| Formula | Space group | Method | Result |
|---|---|---|---|
| GaAgLa$_2$S$_5$ | Cmc2$_1$ | r2SCAN | m$_e$* along a 0.25 m0; electron m* (∥ c) 1.6 m0; electron effective mass along [010] 9.8 m0 |
| SrHf(BO3)2 | R-3 | r2SCAN | m$_e$* (∥ ab) 1.3 m0; electron m* (∥ c) 2.5 m0 |
| Sn$_2$NpGaBr$_8$ | P2/m | r²SCAN+rVV10 | electron effective mass along [010] 26 m0; electron effective mass at 8° from [10$\bar{1}$] 35 m0; electron effective mass at 10° from [101] 44 m0 |
| PtPd$_2$Ba$_4$O$_{10}$ | P2$_1$/c | r2SCAN | electron effective mass along [010] 1.8 m0; electron mass 13° off the c-axis 4.6 m0; conduction-band effective mass 13° off the bc-plane normal 15 m0 |